Simulation summary

Task: estimate the HSE06 with spin-orbit coupling where it matters, at 300 K result for Au2BaSe4Si (No. 23).
Answer: hole density-of-states effective mass (HSE06) 0.50 m_0

Task: estimate the HSE06 with spin-orbit coupling where it matters, at 300 K result for Ag3Ge5P6 (No. 217) (carriers: holes).
Answer: hole density-of-states effective mass (HSE06) 5.22 m_0